hybrid DFT (HSE06) gives cubic Zn2Si in Fm-3m a unit cell volume (Z = 4) of 205.4 Å³. DFT (r2SCAN) gives hexagonal SrIrSn in P-62m a unit cell volume (9 atoms) of 208.8 Å³ and a volume per atom of 23.20 Å³. DFT (r2SCAN) predicts that trigonal Cs3Sm(PO4)2 in P-3m1 has a cell volume (14 atoms) of 254.8 Å³ and a volume per atom of 18.20 Å³. mBEEF predicts that trigonal HfWNbC3 in P3m1 has a volume of the conventional unit cell of 66.30 Å³ and a number of formula units Z of 1. optB88-vdW predicts that tetragonal HfCuGeSi in P4/nmm has a volume of the unit cell of 128.8 Å³ and a number of formula units Z of 2. DFT (r2SCAN) predicts that tetragonal K5AuO2Te in P4/mmm has a cell volume (9 atoms) of 267.3 Å³. DFT-PBEsol predicts that hexagonal SrHOCl in P6_3mc has a volume of the unit cell of 144.5 Å³ and a number of atoms in the cell of 8. DFT-PBEsol gives orthorhombic Pb3CdTe3S in Pmmm a cell volume V of 240.3 Å³ and a number of atoms in the cell of 8. DFT (r2SCAN) gives orthorhombic Pd3Pt3Ge2 in Pmmm a unit-cell volume (8 atoms) of 119.7 Å³ and a volume per atom of 14.96 Å³. rVV10 predicts that trigonal HfZrSe2Te2 in P-3m1 has a unit cell volume of 170.9 Å³, a number of atoms in the cell of 6 and a volume per atom of 28.49 Å³. PET-OMat-S (machine-learned potential) predicts that monoclinic Ga4PAsSb2 in Pm has a cell volume of 207.4 Å³ and a number of atoms in the cell of 8. r²SCAN+rVV10 predicts that Ag3TaF8 in C2/c has a cell volume V of 636.0 Å³ and a number of atoms in the cell of 48.